[VASP (LDA)] Zn primary knock-on atom in GaP strained by +1.5%: minimum recoil energy for displacement = 6.45 eV, minimum electron kinetic energy for displacement (E_min) = 165 keV, Frenkel defect energy = 4.20 eV, energy barrier to the displaced atom's return = 0.241 eV